DFT results

triclinic C2H18CdN2O12S2 (P-1, no. 2) by r2SCAN+rVV10 → hole effective mass along a direction 6° from [110] 4.8 m_0, hole effective mass perpendicular to the ab plane 7.9 m_0, hole effective mass along a direction 4° from [1−10] 27 m_0
trigonal ordered In0.25Al0.75Sb0.25As0.75 (P3m1, no. 156) by PBEsol → compression modulus 62 GPa
CdTe, H(i) defect by r2SCAN → (1+/1-) charge transition level above the VBM 1.01 eV
tetragonal CoCrO4 (I4_1md, no. 109) by r2SCAN+U → magnetization M 0.17 Bohr magnetons per atom
monoclinic AgSnAsTe3 (P2_1/m, no. 11) by r2SCAN with spin–orbit coupling (remark: The undoped crystal's own electrons and holes change the coefficient by 10 μV/K or more up to 10¹⁹ per cm³ at 600 K and up to 10²⁰ at 900 K, and the second set's often at heavier doping and lower temperature too. Those values, of which some even have their sign reversed, hang on the gap, and on giving electrons and holes the same relaxation time. r2SCAN usually makes a gap too narrow. HSE06 gives these bands a gap of 0.54 eV) → undoped electrical conductivity over relaxation time along the third principal axis at 300 K 0.0022 ×10¹⁸ per Ω m s, undoped electrical conductivity over relaxation time along the third principal axis at 600 K 0.21 ×10¹⁸ per Ω m s, undoped electrical conductivity over relaxation time along the third principal axis at 900 K 1.1 ×10¹⁸ per Ω m s
rhombohedral Ti2Pd3Cu3 (R32, no. 155) by r2SCAN → titanium electric field gradient (Vzz) 1.27 ×10²¹ V/m², Ti quadrupolar asymmetry parameter ηQ 0.00, magnitude of the Ti quadrupole coupling constant 7.58 MHz, highest ν_NQR(Ti) 1.62 MHz, palladium electric field gradient (Vzz) -3.87 ×10²¹ V/m², Pd quadrupolar asymmetry parameter ηQ 0.76
monoclinic Y2Bi2O (C2/m, no. 12) by r2SCAN+rVV10 → ρ × λ (worst axis) 161 ×10⁻¹⁶ Ω m²
monoclinic Li3MnTeO6 (C2, no. 5) by r2SCAN+U → spacing between the uppermost valence band and the next one of like spin 0.89 eV